Calculations on monoclinic IrV<sub>4</sub> (#12) with r2SCAN meta-GGA yield a mean distance d<sub>avg</sub> of the 14 nearest atoms from the Ir site of 2.769 Å.